Calculated properties

| compound | method | net magnetic moment [μB/formula unit] |
|---|---|---|
| Zr<sub>2</sub>InC MAX phase | GGA-PBEsol | 0.00 |